Calculations on K3B6O10Br (space group R3m) with HSE06+D3 yield a calculated band gap of 6.74 eV. Calculations on holes in Ca4NiO6 (space group R-3c) with r²SCAN+U with spin–orbit coupling (remark: The holes are so heavy that they may hop rather than move in bands, which the calculation assumes) yield a Seebeck coefficient at 600 K (doping 1e+18 per cm³) of 853 μV/K, a Seebeck coefficient at 600 K (doping 1e+19 per cm³) of 654 μV/K, a Seebeck coefficient at 600 K (doping 1e+20 per cm³) of 456 μV/K and a Seebeck coefficient at 600 K (doping 1e+21 per cm³) of 259 μV/K. Calculations on holes in BaY2O4 (space group Pnma) with HSE06 with spin–orbit coupling yield a highest power factor over relaxation time (300 K) of 9.8 ×10¹⁰ W/(m K² s) and a highest power factor over relaxation time (600 K) of 15 ×10¹⁰ W/(m K² s). With GGA-PBEsol, we obtain for CaYIrRh3 (space group R3m) a bulk modulus of 169 GPa.